Simulation summary

* orthorhombic Rb2LiBi [#63]: r²SCAN+SOC V/N 41.6 Å^3/atom
* La6AlTe5 [C2/m]: r²SCAN+rVV10 density of states at the Fermi level with spin-orbit coupling 0.50 per eV per atom
* tetragonal Ti3Rh2 [#123]: r²SCAN partial DOS of Ti 3d states at EF per eV and Ti atom 0.96, partial DOS of Rh 4d states at EF per eV and Rh atom 0.59
* α-germanium(II) selenide, -1% [010] uniaxial strain: r²SCAN+rVV10 energy difference ΔE with respect to the unstrained lattice 0.456 meV atom⁻¹, axial stress under uniaxial loading (tensile positive) -0.605 GPa
* orthorhombic ScRhSi3 [#65]: GGA-PBEsol N(E) within ~0.4 eV of EF 0.450 states/eV per atom
* Sr2ZnSbAs [Cmc21]: HSE theoretical smallest direct gap 0.76 eV, theoretical Eg^SOC 0.67 eV, theoretical minimum vertical band gap in the presence of SOC 0.67 eV
* Sn (100)/Ca-terminated orthorhombic perovskite-structured CaTiO3 (010) interface: r²SCAN+rVV10 (remark: this method failed a lab check: a work of adhesion's change between two substrates) work of separation (WoS) 0.67 J/m2, work of adhesion (limited to the metal's work of cohesion) 0.67 J/m2, wetting angle 83 degrees
* CsRbSr2Bi2 [P4mm]: r²SCAN shifted to the HSE06 gap with spin–orbit coupling ordinary index no at 589 nm (E ⊥ c) 3.33, refractive index for 589 nm light polarised parallel to the c-axis 3.20
* orthorhombic PdCrO4 [#63]: HSE theoretical band-gap energy 1.87 eV
* γ-manganese tetraphosphide, electrons as charge carriers: r²SCAN with spin–orbit coupling (remark: The undoped crystal's own electrons and holes change the coefficient by 10 μV/K or more up to 10¹⁸ per cm³ at 600 K and up to 10²⁰ at 900 K, and the second set's often at heavier doping and lower temperature too. Those values, of which some even have their sign reversed, hang on the gap, and on giving electrons and holes the same relaxation time. r2SCAN usually makes a gap too narrow. HSE06 gives these bands a gap of 1.70 eV) maximum power factor per unit relaxation time (PF/τ) at 300 K 18 ×10¹⁰ W/(m K² s), maximum power factor per unit relaxation time (PF/τ) at 600 K 19 ×10¹⁰ W/(m K² s), maximum power factor per unit relaxation time (PF/τ) at 900 K 20 ×10¹⁰ W/(m K² s)
* CaAl2Te4 [P-42m]: GGA-PBEsol (remark: doubtful) direction-averaged hole mass mh (harmonic mean) 0.826 m0
* orthorhombic yttrium(III) fluoride [#62], gold hopping between interstitial positions, q = +3: HSE migration barrier in all three dimensions 1.65 eV
* monoclinic K2NHS2O6 (dipotassium imidodisulfonate) [#15]: r²SCAN CBM effective mass 0.56 m0
* orthorhombic ordered Cd0.5Zn0.5O [#33], native oxygen interstitial, at the chemical potential limit most favorable to the defect: r²SCAN with HSE06 band edges defect formation energy E^f for a mid-gap Fermi level 2.72 eV
* hexagonal ErPdZn(10-10) [#189], Er termination above Pd: r²SCAN surface energy per unit area 1.49 J/m2
* monoclinic In2Ta3Cl9 [#12]: r²SCAN+rVV10 elastic shear modulus 7.6 GPa, E 20.3 GPa, Poisson's coefficient ν 0.34, crystal density 5.24 g cm⁻³, incompressibility K 20.6 GPa, universal anisotropic index 3.4